{"formula": "Sn2PtS4Se2", "sg": "C2/m", "xc": "HSE06+D3(BJ)", "computed energy band gap [eV]": 0.8}
{"formula": "BaSrBi4O12", "sg": "C2/m", "case": "biaxially strained by -1.6% in the (001) plane", "xc": "HSE06", "computed Eg (direct) [eV]": 2.787}